Calculated properties

Cu8Zn2Al (C2/m, No. 12) by r2SCAN → single-crystal elastic constant C44 92.6 GPa, single-crystal elastic constant C55 27.8 GPa, single-crystal elastic constant C66 93.7 GPa, single-crystal elastic constant C15 -25.1 GPa, single-crystal elastic constant C25 1.5 GPa, single-crystal elastic constant C35 23.2 GPa
Ni6RhPd (P4/mmm) by r2SCAN → single-crystal elastic constant C11 298 GPa, single-crystal elastic constant C12 169 GPa, single-crystal elastic constant C13 170 GPa, single-crystal elastic constant C33 299 GPa, single-crystal elastic constant C44 133 GPa, single-crystal elastic constant C66 135 GPa
Sc4As2SeS (P2/m, No. 10) by r2SCAN → single-crystal elastic constant C46 18.4 GPa
KAs2 (C2/m, No. 12) by r2SCAN+rVV10 → single-crystal elastic constant C44 14.7 GPa, single-crystal elastic constant C55 13.1 GPa, single-crystal elastic constant C66 6.4 GPa, single-crystal elastic constant C15 -3.4 GPa, single-crystal elastic constant C25 -0.7 GPa, single-crystal elastic constant C35 -3.6 GPa
Ba4Mg3 (I4/mmm, No. 139) by r2SCAN → single-crystal elastic constant C11 21.1 GPa, single-crystal elastic constant C12 8.2 GPa, single-crystal elastic constant C13 9.6 GPa, single-crystal elastic constant C33 19.1 GPa, single-crystal elastic constant C44 8.8 GPa, single-crystal elastic constant C66 11.6 GPa
La4Y5Sc2 (C2/m, No. 12) by r2SCAN → single-crystal elastic constant C11 64.8 GPa, single-crystal elastic constant C12 14.4 GPa, single-crystal elastic constant C13 18.2 GPa, single-crystal elastic constant C22 59.6 GPa, single-crystal elastic constant C23 29.7 GPa, single-crystal elastic constant C33 54.7 GPa
Sr2MgP2 (Cmc21, No. 36) by r2SCAN+rVV10 and r2SCAN → single-crystal elastic constant C11 107 GPa, single-crystal elastic constant C12 28.5 GPa, single-crystal elastic constant C13 29.2 GPa, single-crystal elastic constant C22 81.9 GPa, single-crystal elastic constant C23 34.4 GPa, single-crystal elastic constant C33 69.3 GPa
Sc4Ni2CuAg (R-3m, No. 166) by r2SCAN → single-crystal elastic constant C11 155 GPa, single-crystal elastic constant C12 81.1 GPa, single-crystal elastic constant C13 77.9 GPa, single-crystal elastic constant C33 154 GPa, single-crystal elastic constant C44 36.4 GPa, single-crystal elastic constant C14 -2.7 GPa
Lu5Ge3 (P63/mcm, No. 193) by r2SCAN → single-crystal elastic constant C11 193 GPa, single-crystal elastic constant C12 49.6 GPa, single-crystal elastic constant C13 33.6 GPa, single-crystal elastic constant C33 143 GPa, single-crystal elastic constant C44 58.8 GPa
Ca5Au2 (C2/c, No. 15) by r2SCAN → single-crystal elastic constant C11 41.2 GPa, single-crystal elastic constant C12 19.5 GPa, single-crystal elastic constant C13 25.1 GPa, single-crystal elastic constant C22 47.9 GPa, single-crystal elastic constant C23 28.7 GPa, single-crystal elastic constant C33 51.4 GPa
Mg2Pd6Pt (P42/mnm, No. 136) by r2SCAN → single-crystal elastic constant C11 257 GPa, single-crystal elastic constant C12 82.5 GPa, single-crystal elastic constant C13 132 GPa, single-crystal elastic constant C33 201 GPa, single-crystal elastic constant C44 78.3 GPa, single-crystal elastic constant C66 25.2 GPa
C26H31NO3 (P1, No. 1) by r2SCAN+rVV10 → single-crystal elastic constant C45 1.1 GPa, single-crystal elastic constant C46 -0.9 GPa, single-crystal elastic constant C56 0.2 GPa
Hf2Ir3In2 (R-3m, No. 166) by r2SCAN → single-crystal elastic constant C11 276 GPa, single-crystal elastic constant C12 128 GPa, single-crystal elastic constant C13 119 GPa, single-crystal elastic constant C33 246 GPa, single-crystal elastic constant C44 53.1 GPa, single-crystal elastic constant C14 14.7 GPa
C14H12N2O8 (P-1) by r2SCAN+rVV10 → single-crystal elastic constant C24 32.7 GPa, single-crystal elastic constant C25 18.0 GPa, single-crystal elastic constant C26 34.8 GPa, single-crystal elastic constant C34 4.5 GPa, single-crystal elastic constant C35 0.2 GPa, single-crystal elastic constant C36 14.9 GPa
P4S10 (P-1, No. 2) by r2SCAN+rVV10 → single-crystal elastic constant C11 17.1 GPa, single-crystal elastic constant C12 7.2 GPa, single-crystal elastic constant C13 5.2 GPa, single-crystal elastic constant C22 21.3 GPa, single-crystal elastic constant C23 4.0 GPa, single-crystal elastic constant C33 22.4 GPa
YRu6P4 (P-6m2) by r2SCAN → single-crystal elastic constant C11 421 GPa, single-crystal elastic constant C12 151 GPa, single-crystal elastic constant C13 183 GPa, single-crystal elastic constant C33 360 GPa, single-crystal elastic constant C44 106 GPa